crystal  symmetry  functional  result
cubic Sr<sub>3</sub>BiBr<sub>3</sub>  Pm-3m  WC  unit-cell volume (7 atoms) 262.3 Å³
Sr3AsSb  Pmmn  PET-MAD-S 1.6+D3(BJ) (machine-learned potential)  unit-cell volume (Z = 2) 349.6 Å³
Nb2Fe2BiSb  Pm  r²SCAN  unit-cell volume (Z = 4) 428.9 Å³; volume per atom 17.87 Å³
cubic MnRu<sub>2</sub>Te  Fm-3m  GGA-PBE  unit-cell volume (16 atoms) 247.7 Å³
tetragonal GeScSbSe<sub>4</sub>  I-4m2  GGA-PBEsol  unit-cell volume 339.6 Å³; number of formula units Z 2
monoclinic LiBa<sub>2</sub>ReN<sub>4</sub>  P2<sub>1</sub>/m  r²SCAN  unit-cell volume (16 atoms) 276.5 Å³
orthorhombic Ta<sub>3</sub>Co<sub>6</sub>Ga<sub>2</sub>Al  Immm  r²SCAN  unit-cell volume (Z = 2) 310.3 Å³; volume per atom 12.93 Å³
monoclinic PtPd<sub>2</sub>NiSi<sub>4</sub>  Pm  PET-OMat-S (machine-learned potential)  unit-cell volume 115.5 Å³; number of atoms in the cell 8; volume per atom 14.43 Å³
tetragonal Ti<sub>5</sub>C<sub>4</sub>N  I4/m  r²SCAN  unit-cell volume 199.8 Å³; number of atoms in the cell 20; volume per atom 9.990 Å³
trigonal Mg<sub>4</sub>Ta<sub>2</sub>O<sub>9</sub>  P3c1  GGA-PBEsol  unit-cell volume (30 atoms) 323.3 Å³
Mg4ZnS3Se2  Cm  MACE-MPA-0 (machine-learned potential)  unit-cell volume 483.0 Å³; number of atoms in the cell 20; volume per atom 24.15 Å³
monoclinic NaAlP<sub>8</sub>  C2  r2SCAN+rVV10  unit-cell volume 384.4 Å³; number of formula units Z 2